Computed values

When In$_5$SrBa$_4$ (P4/mmm, tetragonal) is calculated with DFT-r2SCAN, the states at the Fermi level is 0.11 per eV per atom.
When Mg2Ir3Ga2 (R-3m) is calculated with DFT-r2SCAN, the states at the Fermi level is 0.42 per eV per atom.
We ran DFT-r2SCAN on SrNiZrS3 (Cmcm) and found that its states at the Fermi level is 0.12 per eV per atom.
We ran r2SCAN+rVV10 on RhIrBi6 (C2/m) and found that its states at the Fermi level is 0.047 per eV per atom.
We ran r2SCAN+U on Mn$_4$YCa$_3$O$_{12}$ (Pm, monoclinic) and found that its states at the Fermi level is 0.11 per eV per atom.
When HgNaSb (P6$_3$mc, hexagonal) is calculated with r2SCAN+rVV10, the states at the Fermi level is 0.038 per eV per atom.
When ZnCo$_2$Sc$_5$ (I4/mcm, tetragonal) is calculated with DFT-r2SCAN, the states at the Fermi level is 0.67 per eV per atom.
We ran DFT-r2SCAN on IrRhCo (P3m1, trigonal) and found that its states at the Fermi level is 1.19 per eV per atom.
We ran DFT-r2SCAN on GaAu$_4$La$_2$Ge$_3$ (P-4m2, tetragonal) and found that its states at the Fermi level is 0.37 per eV per atom.
We ran DFT-r2SCAN on Pd$_3$La$_4$Si (Pmm2, orthorhombic) and found that its states at the Fermi level is 0.72 per eV per atom.
We ran DFT-r2SCAN on tetragonal CeCoIn5 (P4/mmm) and found that its states at the Fermi level is 0.47 per eV per atom.
We ran r2SCAN+U on Mn$_3$La$_2$CaO$_9$ (P-3c1, trigonal) and found that its states at the Fermi level is 0.090 per eV per atom.
We ran DFT-r2SCAN on AuScGe (P-6m2, hexagonal) and found that its states at the Fermi level is 0.13 per eV per atom.
When Pt$_3$PdBa$_2$As$_4$ (P-4m2, tetragonal) is calculated with DFT-r2SCAN, the states at the Fermi level is 0.57 per eV per atom.
When AuPdV (C2/c, monoclinic) is calculated with DFT-r2SCAN, the states at the Fermi level is 0.53 per eV per atom.
We ran r2SCAN+rVV10 on RaK$_3$I$_4$ (P6$_3$/mmc, hexagonal) and found that its states at the Fermi level is 0.030 per eV per atom.